Calculated properties

formula; space group; functional; ΔE to next VB (same spin) [eV]
Mn3Rh2Se8; C2/m; r2SCAN; 0.10
InCr5S8 (indium chromium sulfide); #12; r2SCAN; 0.19
Na2ReF7 (sodium rhenium fluoride); #15; r2SCAN; 0.01
Sr5Co2F16 (strontium cobalt fluoride); #68; r²SCAN+U; 0.00